{"formula": "NaLi₂Lu₃S₆", "sg": "C2/m", "xc": "r2SCAN", "volume of the unit cell [Å³]": 484.9, "number of formula units Z": 2}
{"formula": "InHf2Ti", "sg": "P4/mmm", "xc": "r²SCAN+SOC", "unit cell volume (Z = 1) [Å³]": 83.04, "volume per atom [Å³]": 20.76}
{"formula": "GaIrTeO₆", "sg": "P4₂nm", "xc": "HSE06", "unit cell volume (Z = 2) [Å³]": 192.2, "volume per atom [Å³]": 10.68}
{"formula": "RbCdSbTe₃", "sg": "Cmc2₁", "xc": "r²SCAN+rVV10", "unit cell volume (24 atoms) [Å³]": 840.5}
{"formula": "γ-GaSe", "sg": "R3m", "xc": "r²SCAN+D3(BJ)", "conventional cell volume (hexagonal axes) [Å³]": 294.7, "number of atoms in the cell": 12}
{"formula": "KZnInAs₂", "sg": "Pnma", "xc": "HSE06+D3", "unit cell volume [Å³]": 482.6, "number of formula units Z": 4, "volume per atom [Å³]": 24.13}
{"formula": "Zn20W6ON24Te", "sg": "P3", "xc": "r2SCAN", "conventional cell volume [Å³]": 654.2, "number of atoms in the cell": 52, "volume per atom [Å³]": 12.58}
{"formula": "Li5CoF8", "sg": "R-3m", "xc": "PBE+U", "cell volume V (hexagonal axes, 42 atoms) [Å³]": 433.4}
{"formula": "LaPtAs", "sg": "Cmcm", "xc": "vdW-DF-cx", "conventional cell volume [Å³]": 266.3, "number of formula units Z": 4, "volume per atom [Å³]": 22.20}
{"formula": "Ga4Se5S", "sg": "Cm", "xc": "HSE06", "unit cell volume [Å³]": 553.2, "number of formula units Z": 2, "volume per atom [Å³]": 27.66}
{"formula": "ordered AlSe₀.₆₂₅S₀.₃₇₅", "sg": "P3m1", "xc": "PET-OMat-S+D3(BJ) (machine-learned potential)", "cell volume [Å³]": 372.9, "number of atoms in the cell": 16}
{"formula": "ScAuZnAl", "sg": "F-43m", "xc": "PET-MAD-S 1.6 (machine-learned potential)", "unit-cell volume [Å³]": 271.2, "number of formula units Z": 4, "volume per atom [Å³]": 16.95}
{"formula": "BaZrO₃", "sg": "I4/mcm", "xc": "rVV10", "cell volume V [Å³]": 304.1, "number of formula units Z": 4}
{"formula": "HfSi", "sg": "Cmcm", "xc": "HISS", "volume of the conventional unit cell [Å³]": 134.1, "number of atoms in the cell": 8, "volume per atom [Å³]": 16.77}
{"formula": "YGeTe₄", "sg": "Cmcm", "xc": "r²SCAN+D4", "unit cell volume (Z = 4) [Å³]": 769.4}
{"formula": "Co₆PdNi", "sg": "Pmm2", "xc": "PBEsol", "cell volume (Z = 1) [Å³]": 87.76}
{"formula": "TiWO5", "sg": "I4mm", "xc": "PET-MAD-S 1.6 (machine-learned potential)", "unit cell volume (14 atoms) [Å³]": 241.1}
{"formula": "Cs2TlNiF6", "sg": "Fm-3m", "xc": "PET-OMat-S (machine-learned potential)", "unit cell volume (Z = 4) [Å³]": 732.1}
{"formula": "Li₂O₂", "sg": "P4₂/mnm", "xc": "r2SCAN", "unit cell volume (8 atoms) [Å³]": 76.88, "volume per atom [Å³]": 9.610}
{"formula": "ordered Si₀.₅Ge₀.₅O₂", "sg": "P2₁", "xc": "PBE", "unit cell volume (12 atoms) [Å³]": 193.5}
{"formula": "alpha-quartz GeO₂", "xc": "HSE06", "unit-cell volume [Å³]": 126.5, "number of formula units Z": 3}
{"formula": "Mg3AlScO6", "sg": "Cm", "xc": "PBEsol", "unit cell volume [Å³]": 253.6, "number of atoms in the cell": 22}
{"formula": "A15 Mo₃Ge", "xc": "PBEsol", "volume of the conventional unit cell [Å³]": 118.2, "number of atoms in the cell": 8, "volume per atom [Å³]": 14.78}
{"formula": "SmBi₃O₆", "sg": "P2₁/c", "xc": "r2SCAN", "volume of the conventional unit cell [Å³]": 699.6, "number of atoms in the cell": 40}